Simulation summary

| Compound | Symmetry | System | Theory | Result | measured |
|---|---|---|---|---|---|
| Al₃CoSi₂Y₃ | P-62m | - | PBEsol+DMFT | electronic heat capacity coefficient γ 6.948 mJ/(mol K²) | - |
| As₂CuNaSe₄ | Fmm2 | - | r2SCAN meta-GGA | energy above hull 123 meV/atom; cohesive energy 2.89 eV/atom; states at Fermi level 0.13 per eV per atom; unenhanced Sommerfeld coefficient 2.48 mJ/(mol K²); density 5.08 g/cm³ | - |
| NiCu3In2 | P-3m1 | -1.2% biaxial strain in the (10-10) plane | PBEsol+DMFT | electronic heat capacity coefficient γ 5.088 mJ/(mol K²) | - |
| Al₄Ru₆TiW | Pmmm | - | PBEsol+DMFT | electronic heat capacity coefficient γ 11.82 mJ/(mol K²) | - |
| CuNb₂Sn | P4/mmm | - | PBEsol+DMFT | electronic heat capacity coefficient γ 4.552 mJ/(mol K²) | - |
| Ca2Cr3O8 | P-1 | - | r²SCAN+U | vibrational entropy (50 K) 8 J/(mol K); vibrational entropy (100 K) 38 J/(mol K); vibrational entropy (200 K) 126 J/(mol K); vibrational entropy (298 K) 211 J/(mol K); vibrational entropy (600 K) 402 J/(mol K); vibrational entropy (1000 K) 559 J/(mol K) | - |
| LiTe₂Ti | P-3m1 | (10-10) facet, 10.1 Å film | PBEsol+DMFT | electronic heat capacity coefficient γ 19.076 mJ/(mol K²) | - |
| Al₅Cu₄Rh | P4/m | (110) facet, 9.3 Å film | PBEsol+DMFT | electronic heat capacity coefficient γ 9.98 mJ/(mol K²) | - |
| Br₈CsNpRb₂ | P2/m | - | r²SCAN+rVV10 | energy above hull 122 meV/atom; cohesive energy 3.25 eV/atom; states at Fermi level 0.17 per eV per atom; unenhanced Sommerfeld coefficient 4.9 mJ/(mol K²); density 3.86 g/cm³; formation energy with spin-orbit coupling -1.647 eV/atom | - |
| Ga₇Ni₂Y₃ | Cmmm | - | r²SCAN+DMFT at 600 K with a fixed double counting | magnetic ions' share of the states at the poorer edge of the gap by DMFT, taken as 0 if there is no gap or a wide band sets it 0.00 %; electronic heat capacity coefficient by DMFT 13 mJ/(mol K²) | - |
| Am₂S₅Sn | Pbam | - | r2SCAN meta-GGA | energy above hull 10 meV/atom; cohesive energy 4.26 eV/atom; states at Fermi level 0.68 per eV per atom; unenhanced Sommerfeld coefficient 12.72 mJ/(mol K²); density 7.43 g/cm³; formation energy with spin-orbit coupling -1.457 eV/atom | - |
| MgO | Fm-3m | - | PET-OMAD-S (machine-learned potential) | mean linear thermal expansion coefficient at 300 K 10.96 10⁻⁶/K; mean Grüneisen parameter at 300 K 1.607; heat capacity at constant pressure at 300 K 37.92 J/(mol K); entropy at 298.15 K 27.76 J/(mol K) | linear thermal expansion coefficient = 14 10⁻⁶/K (ceramic, average), Grüneisen parameter = 1.53, heat capacity = 37.8 J/(mol K) (periclase, 298 K), standard entropy = 26.95 J/(mol K) (298 K, microcrystal) |